Calculated properties

r2SCAN shifted to the HSE06 gap predicts that RbHIF7 [P-1, triclinic] has a n(0) of 1.55, a high-frequency relative permittivity of 2.41, an index of refraction at 589 nm of 1.57, a Δn(λ → ∞) of 0.080, a refractive-index anisotropy at 589 nm of 0.084 and a constringence of 44.
r2SCAN+rVV10 shifted to the HSE06 gap predicts that BiTe2 [C2/m, monoclinic] has a n(0) of 4.56, a high-frequency relative permittivity of 20.8, an index of refraction at 589 nm of 5.07, a Δn(λ → ∞) of 0.924, a refractive-index anisotropy at 589 nm of 1.511 and a direct absorption edge (α = 1 μm⁻¹) of 0.74 eV.